crystal & symmetry & system & method & remark & result \\
\hline
Au2CdI4 & #111 & on the lattice of Ag2CdI4 & DFT (PBEsol) & - & lowest optical-branch frequency at the BZ center (negative for an imaginary mode) 10.95 cm⁻¹ \\
Sr2Ag6Ga3 & #167 & - & DFT (r2SCAN) & - & imaginary part of the dielectric constant due to interband transitions at 0.5 eV 57; imaginary part of the dielectric constant due to interband transitions at 0.75 eV 54; imaginary part of the dielectric constant due to interband transitions at 1 eV 55; imaginary part of the dielectric constant due to interband transitions at 1.25 eV 41; imaginary part of the dielectric constant due to interband transitions at 1.5 eV 30; imaginary part of the dielectric constant due to interband transitions at 2 eV 20 \\
crystalline AuPt/a-HfO2 stack, interfacial oxygen 4.5 nm⁻² & - & - & DFT (r2SCAN) & a learned potential made the glass & vacuum work function of the electrode cleaved from the insulator 6.643 eV; unrelaxed work of separation 2.413 J/m2 \\
Sr2Pd5Ga4 & Fmmm & - & DFT (r2SCAN) & - & average Bader volume per Sr atom 19.2 Å³; average Bader volume per Pd atom 22.2 Å³; average Bader volume per Ga atom 16.9 Å³ \\
KAg3TiS4 & #215 & - & r²SCAN+rVV10 & - & abs(CQ) for S 7.09 MHz; highest-frequency S NQR line 3.55 MHz \\
Sr2Rh3Ir2B4 & #70 & - & DFT (r2SCAN) & - & modulus of rigidity 91 GPa; Young's modulus 233 GPa \\
Sc2PtP & #38 & - & DFT (r2SCAN) & - & heat of formation -1.42 eV/atom \\
TaBe & Cmcm & - & DFT (r2SCAN) & - & energy width ΔE of the hyperbolic window 0.00 eV; mean ε2 over 800–2500 nm (interband only, no Drude term) 32 \\